Calculated properties

## HfCo6Si6 [P6/mmm], (10-11) surface, 7.3 Å film
r2SCAN meta-GGA results
density of states within about 0.2 eV of the Fermi energy: 0.648 states/eV per atom